First-principles data

Sn2ZrS6, two-dimensional crystal by HSE06 -> electron affinity 5.45 eV
Ba3MgPt2O9 (space group P63/mmc) by r²SCAN -> nearest neighbours (Pt–O) 1.95 Å, nearest neighbours (Mg–O) 2.06 Å, nearest neighbours (Ba–O) 2.89 Å
LaBiCu2O2S2 (space group P4mm), N on S's site, site 1a at 0 0 0.51, in the growth that favours it most by r2SCAN with HSE06 band edges -> formation energy with Fermi level at valence band top (charge +1) 2.73 eV, formation energy with Fermi level at valence band top (charge 0) 3.23 eV, formation energy with Fermi level at valence band top (charge -1) 3.93 eV
germanium diphosphide (space group #55), self-localized electron by r2SCAN+rVV10 (remark: no self-trapped carrier was found) -> trapping energy 0.00 eV
NaThON (space group #166) by r2SCAN shifted to the HSE06 gap -> theoretical onset above band gap 1.34 eV, onset of direct absorption at 10 per μm 4.62 eV, direct absorption at 589 nm 0.00 per μm, efficiency of an ideal solar cell 0.5 μm thick by direct absorption 0.7 %
C7H10S2 (space group #43) by r2SCAN+rVV10 -> mean Bader charge (C) -0.06 e, mean Bader charge (H) 0.05 e, mean Bader charge (S) -0.06 e
Sr3Ag3Au2 (space group Cmcm) by r²SCAN -> nearest neighbours (Ag–Au) 2.78 Å, nearest neighbours (Sr–Ag) 3.25 Å
PbReF6 (space group R-3m) by PBEsol (remark: doubtful) -> hole mass (harmonic mean over directions) 3.093 m_e
Rb2U2VS6 (space group #12) by r2SCAN+rVV10 -> states at Fermi level with spin-orbit coupling 0.20 per eV per atom
Nd3Ga (space group #221) by r²SCAN -> shear modulus 21.9 GPa, Young's modulus 56.6 GPa, Poisson ratio 0.29, density 7.32 g/cm³, hydrostatic bulk modulus 45.7 GPa, universal anisotropy index 0.07
ScZrRuFe (space group #216) by PET-OMat-S (machine-learned potential) -> longitudinal speed of sound in a polycrystal 5.454 km/s, transverse speed of sound in a polycrystal 2.851 km/s, elastic Debye temperature 374.8 K
MgHg2CdTe4 (space group #121), electrons as charge carriers by HSE06 with spin–orbit coupling -> Seebeck coefficient at 600 K (doping 1e+18 per cm³) -271 μV/K, Seebeck coefficient at 600 K (doping 1e+19 per cm³) -111 μV/K
SrInI3 (space group #63) by HSE06 -> theoretical band gap 3.49 eV
AgZn2GaSe4 (space group Pm), (001) surface, ending in ZnSe over ZnSe and GaSe by r²SCAN -> work function 3.94 eV
Sc3ZrSn2 (space group Cmmm) by r²SCAN -> mean Bader charge (Sc) 1.25 e, mean Bader charge (Zr) 0.09 e, mean Bader charge (Sn) -1.92 e
Tl2CuCl2Br2 (space group I4/mmm), +1% biaxial strain in the (110) plane by MACE-MPA-0 (machine-learned potential) -> volume 29.8 Å³/atom
La2CuTiS5 (space group #36), at 600 K by r²SCAN -> median free path (heat carriers) 20 nm, median speed (heat carriers) 2.6 km/s, median lifetime (heat carriers) 7.2 ps
RaV2O5 (space group #59) by r2SCAN+U shifted to the HSE06 gap -> refractive index at long wavelengths 1.98, electronic permittivity 3.93, refractive index at 589 nm 2.04, birefringence at long wavelengths 0.130, birefringence at 589 nm 0.121, Abbe number 23
CeVF6 (space group #12) by r2SCAN+U -> theoretical least direct gap 0.82 eV
Li3Pd2Sn (space group #70) by r²SCAN -> states at the Fermi level 0.25 per eV per atom
LiGeP (space group #156) by LDA (VWN) -> electron effective mass 0.36 m_e
Bi2MnS4 (space group #12), neutral vacant sulfur site, site 4i at 0.17 0 0.68, S-rich by r²SCAN -> formation energy 1.99 eV
NbMoSe4 (space group P-6m2) by r2SCAN, from the optical spectrum -> plasma energy of the free electrons 2.08 eV
RaCuAmO2(BO3) (space group #100) by r2SCAN+U -> formation energy -2.61 eV/atom